WBSe2S (space group P3m1, trigonal) | HSE06+D3 | magnetic moment: 0.00 μB/formula unit
iron sesquioxide (space group C2/m, monoclinic) | r²SCAN | magnetic moment: 0.00 μB/formula unit
ThLi2P2 (space group P-3m1, trigonal) | r²SCAN | magnetic moment: 0.00 μB/formula unit
BaLaNb2O3N3 (space group Pmc21) | r²SCANh | magnetic moment: 0.00 μB/formula unit
NaRbSi2H6 (space group R-3, rhombohedral) | r²SCAN | magnetic moment: 0.00 μB/formula unit
Ca2CuP2O8 (space group P-1, triclinic) | r²SCAN+U+rVV10 (remark: the magnetic order is undecided) | magnetic moment: 1.00 μB/formula unit
Cu2CoTi (space group Pmmm, orthorhombic) | SCAN (remark: doubtful) | magnetic moment: 0.36 μB/formula unit
iron monoaluminide (space group Pm-3m, cubic) | BEEF-vdW (remark: in its own antiferromagnetic order) | magnetic moment: 0.00 μB/formula unit
Co2VTi4B12 (space group Immm, orthorhombic) | r²SCAN | magnetic moment: 0.00 μB/formula unit
VCr3B8 (space group R-3m) | r²SCAN | magnetic moment: 0.00 μB/formula unit
BaLaIn2 (space group Imm2) | r²SCAN | magnetic moment: 0.00 μB/formula unit
TaRb2F6 (space group I4/mmm, tetragonal) | r²SCAN+rVV10 (remark: the magnetic order is undecided) | magnetic moment: 0.00 μB/formula unit
thallium calcium chloride (space group Pnma, orthorhombic) | r²SCAN | magnetic moment: 0.00 μB/formula unit
Hf5Zn2N4 (space group P6_3/mmc, hexagonal) | r²SCAN | magnetic moment: 0.00 μB/formula unit
La4N3 (space group C2/m, monoclinic) | r²SCAN+rVV10 | magnetic moment: 0.8 μB/formula unit
AlRuIn2O6 (space group R-3, rhombohedral) | r²SCAN (remark: another spin order may be lower) | magnetic moment: 1.0 μB/formula unit
W3Al2N6 (space group Cmcm, orthorhombic) | r²SCAN | magnetic moment: 0.00 μB/formula unit
AlHg2AgTe4 (space group I-42m, tetragonal) | r²SCAN+rVV10 | magnetic moment: 0.00 μB/formula unit
Li5Sc4TiIr4TlSn5 (space group I-4) | r²SCANh | magnetic moment: 0.00 μB/formula unit
La2NBr3 (space group Ibam, orthorhombic) | GGA-PBE | magnetic moment: 0.00 μB/formula unit
Na3AuTe (space group P4/nmm) | r²SCAN | magnetic moment: 0.00 μB/formula unit
vanadium(III) oxyfluoride (space group P2_1, monoclinic) | r²SCAN+U | magnetic moment: 2.00 μB/formula unit
Ti7C3 (space group R-3m, rhombohedral) | r²SCAN | magnetic moment: 0.00 μB/formula unit
Nb2Au2C (space group P-3m1) | r²SCAN | magnetic moment: 0.00 μB/formula unit